Computed values

At the r2SCAN+rVV10 level, YbB2S4 [I422] shows a net moment of 0.00 μB/formula unit. At the r2SCAN+rVV10 level, tetragonal BaCuTeF [P4/nmm, tetragonal] shows a magnetic moment per formula unit of 0.00 μB.